With r²SCAN, we obtain for VTe4O12 (P1) a 11 component of the elastic stiffness tensor in Voigt notation of 127 GPa, a 12 component of the elastic stiffness tensor in Voigt notation of 50.5 GPa, a 13 component of the elastic stiffness tensor in Voigt notation of 18.9 GPa, a 22 component of the elastic stiffness tensor in Voigt notation of 113 GPa, a 23 component of the elastic stiffness tensor in Voigt notation of 11.0 GPa and a 33 component of the elastic stiffness tensor in Voigt notation of 139 GPa.
With r²SCAN, we obtain for Rh2ZrGa (I4/mmm) a ⟨V_Bader⟩(Rh) of 18.3 Å3, a ⟨V_Bader⟩(Zr) of 12.2 Å3 and a ⟨V_Bader⟩(Ga) of 13.3 Å3.
With r²SCAN, we obtain for NaCd4P3 (R-3m, No. 166) a ⟨V_Bader⟩(Na) of 9.7 Å3, a ⟨V_Bader⟩(Cd) of 21.4 Å3 and a ⟨V_Bader⟩(P) of 28.9 Å3.
Calculations on BeCuGaTe3 (Cm, No. 8) with revPBE0+SOC yield a lowest optical phonon frequency at Γ (imaginary shown as negative) of 58.86 cm-1.
With HSE, we obtain for Hf2TeSe3 (C2/m) a theoretical VBM–CBM gap of 0.78 eV.
Calculations on amorphous Al–Y–B–O–N (33.6 at.% Al, 7.3 at.% Y, 4.5 at.% B, 27.9 at.% O and 26.8 at.% N) with r2SCAN+rVV10 (remark: a learned potential made the glass) yield a high-frequency relative permittivity (ε_∞) of 3.71 and a static dielectric constant (electronic + ionic) of 10.9.
With r2SCAN+rVV10, we obtain for C19H11Cl2MnN3 (P-1, No. 2) a net spin moment of 0.14 μ_B/atom.
Calculations on MgY2ZrN4 (I-42m, No. 121) with MACE-MPA-0 (machine-learned potential) yield a lowest optical phonon frequency at Γ (imaginary shown as negative) of 154.0 cm-1.
Calculations on K3Tb2TmSe6 (C2/m, No. 12) with r2SCAN+rVV10 yield a hole effective mass along a of 0.49 m_0, a b-axis hole mass m_h,b of 0.50 m_0 and a hole effective mass m_h* normal to the (001) plane of 3.0 m_0.
Calculations on a magnesium self-interstitial (Mg_i) in MgZnTe2 (I-42d, No. 122) with HSE yield a transition level ε(+2/+1) measured from the VBM of 2.06 eV and a transition level ε(+2/+1) measured down from the CBM of 0.73 eV.
With r2SCAN+U, we obtain for BaCaCrF7 (P2/c, No. 13) an average vibrational frequency of the barium atoms of 94 cm-1, an average vibrational frequency of the calcium atoms of 228 cm-1, an average vibrational frequency of the chromium atoms of 348 cm-1 and an average vibrational frequency of the fluorine atoms of 287 cm-1.
Calculations on NbCo2B2 (P2_1/m, No. 11) with r²SCAN yield a spectral reflectance R(λ) at 450 nm of 52 %, a spectral reflectance R(λ) at 550 nm of 55 %, a spectral reflectance R(λ) at 633 nm of 57 % and a spectral reflectance R(λ) at 650 nm of 57 %.